First-principles data

Crystal & Space group & Method & Result \\
\hline
AlZnZr₂ & No. 123 & LDA & cell volume (Z = 1) 70.60 Å³ \\
Si₄VZr & No. 13 & SevenNet-0 (machine-learned potential) & unit cell volume (Z = 2) 177.0 Å³; volume per atom 14.75 Å³ \\